Simulation summary

| Compound | Space group | Method | Result |
|---|---|---|---|
| Pt5Cu7 | Cmmm | SevenNet-l3i5 (machine-learned potential) | conventional cell volume 326.9 Å³; number of formula units Z 2; volume per atom 13.62 Å³ |
| Rb3PuO4(OH)2·3H2O | C2/c | r2SCAN+U | volume of the unit cell (Z = 4) 1039 Å³ |
| Tl2Ba2S3 | C2/m | r2SCAN+rVV10 | unit cell volume 425.3 Å³; number of atoms in the cell 14 |
| CsPSO6 | P21/m | r2SCAN+rVV10 | volume of the unit cell (Z = 2) 257.0 Å³ |
| SrY4Se5 | R-3m | PET-OMat-S (machine-learned potential) | cell volume (hexagonal axes) 756.7 Å³; number of formula units Z 3 |
| BaSrTe2O6 | R-3 | MACE-MPA-0+D3(BJ) (machine-learned potential) | volume of the unit cell (hexagonal axes) 586.4 Å³; number of formula units Z 3 |
| PuZrN2Te | P21/m | r²SCAN | unit cell volume 195.7 Å³; number of formula units Z 2; volume per atom 19.57 Å³ |
| trigonal GST-147 | - | r2SCAN+rVV10 | unit cell volume 380.0 Å³; number of atoms in the cell 12 |
| NaO2I | C2/c | PBEsol | cell volume (Z = 4) 258.6 Å³; volume per atom 16.16 Å³ |
| Ti3SeS | Cmcm | r²SCAN | conventional cell volume (20 atoms) 368.9 Å³ |
| Ti3VPd | Ima2 | r²SCAN | unit-cell volume (20 atoms) 322.4 Å³ |
| In3Sc2AlN6 | P31m | LDA | volume of the conventional unit cell 164.4 Å³; number of atoms in the cell 12 |
| IrCuAl | Imma | LDA | volume of the conventional unit cell 149.5 Å³; number of formula units Z 4 |
| Cs2AgYBr6 | Fm-3m | HSE06 | unit cell volume 1463 Å³; number of formula units Z 4; volume per atom 36.57 Å³ |
| PtS2 | P63mc | r2SCAN+rVV10 | unit-cell volume 116.0 Å³; number of formula units Z 2 |
| MgZnO2 | P-4m2 | SCAN | volume of the unit cell (4 atoms) 46.96 Å³ |
| Pb2Sn2TeSe3 | I4/mmm | PBEsol | unit cell volume 460.9 Å³; number of formula units Z 2 |
| Sr6Y2Ga4O15 | C2 | r²SCAN | unit cell volume (Z = 2) 804.6 Å³ |
| ZnBe4Te5 | R3m | r²SCAN | volume of the conventional unit cell (hexagonal axes, Z = 6) 1429 Å³ |
| zirconium ditelluride (ZrTe2) | P63mc | SCAN+rVV10 | unit cell volume (6 atoms) 190.1 Å³; volume per atom 31.68 Å³ |
| Dy3Er3Pb2B2 | Amm2 | r²SCAN | conventional cell volume 501.8 Å³; number of formula units Z 2; volume per atom 25.09 Å³ |
| KNiScS3 | P21/m | r²SCAN | unit cell volume 274.1 Å³; number of atoms in the cell 12 |
| MgZr | R-3m | PET-OMat-S (machine-learned potential) | unit cell volume (hexagonal axes) 135.5 Å³; number of formula units Z 3; volume per atom 22.58 Å³ |
| ZrV2Ga4 | I4/mmm | SG4 | unit cell volume (14 atoms) 210.6 Å³ |
| Li5NdB16O28 | P1 | r²SCAN | unit cell volume (Z = 1) 483.5 Å³; volume per atom 9.670 Å³ |
| InGa4SbP4 | Cm | PBEsol | unit-cell volume 452.3 Å³; number of formula units Z 2; volume per atom 22.61 Å³ |
| Y4Os3Ga5 | Amm2 | PBE | volume of the conventional unit cell (Z = 2) 446.2 Å³; volume per atom 18.59 Å³ |
| InGa4Sb5 | I-4m2 | PBE+D3 | volume of the conventional unit cell 619.5 Å³; number of formula units Z 2 |
| InGa5As6 | P31m | GFN1-xTB (tight binding) | unit cell volume 289.7 Å³; number of atoms in the cell 12; volume per atom 24.14 Å³ |
| Sr3SSe2 | Immm | r²SCAN | unit cell volume (Z = 2) 358.0 Å³ |
| SmLaRh2Ni2 | Imm2 | PET-OMat-S (machine-learned potential) | cell volume V 209.0 Å³; number of formula units Z 2 |
| GaAl2AsSb2 | Imm2 | PBEsol | cell volume V 322.4 Å³; number of atoms in the cell 12; volume per atom 26.87 Å³ |